First-principles data

With r²SCAN shifted to the HSE06 gap, we obtain for Sr2V2O7 [Cmc21] a refractive index at long wavelengths of 2.23, an electronic permittivity of 4.99, a refractive index at 589 nm of 2.35, a birefringence at long wavelengths of 0.076, a birefringence at 589 nm of 0.127 and a Abbe number of 13.

With DFT (r2SCAN), we obtain for InAlO3 [P63/mmc] a gap slope with pressure of 36.5 meV/GPa, a calculated gap slope with log volume of -7.59 eV, a calculated least direct gap slope with log volume of -8.20 eV and a hydrostatic bulk modulus of 208 GPa.

Calculations on Ta6MoOs [I4/mmm] with DFT (r2SCAN) yield a states at the Fermi level of 0.57 per eV per atom.

With r²SCAN+rVV10, we obtain for the 237Np Mössbauer effect in Cs3La2NpS6 [C2/m] an isomer shift against NpAl2 (Np) of 24 mm/s.

Calculations on H2ScBr5 [P1] with rVV10 (remark: doubtful) yield a mean electron effective mass of 1.93 electron masses.

With DFT (PBEsol), we obtain for Sr2PtLi [R3m] (remark: without LO-TO splitting) a highest zone-center phonon frequency of 416 cm⁻¹.

With PET-MAD-S 1.6 (machine-learned potential), we obtain for Pb2Zn2SeSTe2 [Pm] (remark: without LO-TO splitting) a highest zone-center phonon frequency of 279 cm⁻¹.

Calculations on TiMo2Ru3 [P4/mmm] (on the lattice of TiTa2Ru3) with HSEsol yield a density of states within about 0.2 eV of the Fermi level of 0.885 states/eV per atom.

Calculations on Ti4ZnN2 [Cmcm] with DFT (r2SCAN) yield a net magnetic moment of 0.00 μB per atom.

With r²SCAN+rVV10 with HSE06 band edges, we obtain for Ag(001) on ZrO2(111) (baddeleyite structure) an electron barrier of 1.20 eV.

With r²SCAN+rVV10, we obtain for Cs2K2HgBi2 [R-3m] a field gradient Vzz (Cs) of 8.21 ×10²¹ V/m², a field gradient's asymmetry (Cs) of 0.00, a quadrupole coupling size (Cs) of 0.681 MHz, a highest NQR line (Cs) of 0.146 MHz, a field gradient Vzz (K) of 0.83 ×10²¹ V/m² and a field gradient's asymmetry (K) of 0.00.

With DFT (PBEsol), we obtain for CrAg5 [Cmmm] (120° spiral spin structure) a mean distance to the nearest neighbour of 2.840 Å.

Calculations on Ti5Pt3 [P4/mmm] with MACE-MPA-0 (machine-learned potential) (remark: doubtful: it relaxed to a cell whose proportions differ from the given one's by over 8%; without LO-TO splitting) yield a highest zone-center phonon frequency of 326 cm⁻¹.

Calculations on an oxygen-site vacancy in RbGaCr2O8 [C2/m] (Wyckoff position 8j (0.02, 0.25, 0.33)) with r²SCAN with HSE06 band edges (remark: further charges may be stable) yield a transition level above valence band (+2/+1) of 1.85 eV, a transition level below conduction band (+2/+1) of 1.91 eV, a transition level above valence band (+1/0) of 3.54 eV and a transition level below conduction band (+1/0) of 0.22 eV.

Calculations on W3Co2Al3 [P-62m] (fixed Ti3Co2Al3 cell) with PBEsol+SOC yield a density of states within about 0.2 eV of the Fermi level of 0.795 states/eV per atom.

With DFT (r2SCAN), we obtain for PbMg2O4 [Imma] a formation energy of -2.09 eV per atom.